First-principles data

When O7RaSi2V [I4/mmm] is calculated with r2SCAN+U, the unit-cell volume (44 atoms) is 585.2 Å³.